Calculated properties

tetragonal Ga2SiTe (space group P-4m2, #115); r²SCAN+rVV10; volume of the conventional unit cell (4 atoms): 101.8 Å³
tetragonal RuGa2 (space group P4/mmm, #123); GGA-PBEsol; volume of the conventional unit cell: 49.66 Å³; number of atoms in the cell: 3
orthorhombic Mo4O11 (space group Pnma, #62); HSE06; volume of the conventional unit cell (Z = 4): 903.0 Å³; volume per atom: 15.05 Å³
orthorhombic Ta3Cr5 (space group Cmmm, #65); GGA-PBEsol; volume of the conventional unit cell (16 atoms): 217.6 Å³; volume per atom: 13.60 Å³
cubic KCaIrH6 (space group F-43m, #216); N12; volume of the conventional unit cell: 414.8 Å³; number of atoms in the cell: 36
Ga2(CN2)3 (space group R-3c); r²SCAN; volume of the conventional unit cell (hexagonal axes): 751.7 Å³; number of formula units Z: 6; volume per atom: 11.39 Å³
TaCu (space group R-3m); EAM (force field); volume of the conventional unit cell (hexagonal axes, Z = 3): 85.91 Å³
hexagonal Ta2RhAl3 (space group P63/mmc, #194); r²SCAN; volume of the conventional unit cell: 182.5 Å³; number of atoms in the cell: 12; volume per atom: 15.21 Å³
hexagonal TiO2 (space group P6222, #180); SevenNet-l3i5+D3(BJ) (machine-learned potential); volume of the conventional unit cell: 178.8 Å³; number of atoms in the cell: 9; volume per atom: 19.87 Å³
SrCuAgGeS3Se (space group P1); GGA-PBEsol; volume of the conventional unit cell (Z = 1): 169.5 Å³
Ag2ZnSiTe3S (space group Cm); r²SCAN; volume of the conventional unit cell (16 atoms): 438.1 Å³
tetragonal TaNb2Mn3 (space group P4/mmm, #123); PET-OMat-S (machine-learned potential); volume of the conventional unit cell: 86.61 Å³; number of formula units Z: 1